First-principles data

1. rhombohedral CdAlBiTe in R3m: HSE net moment per formula unit 0.00 μB
2. Tc2BeB in Amm2: r²SCAN net moment per formula unit 0.00 μB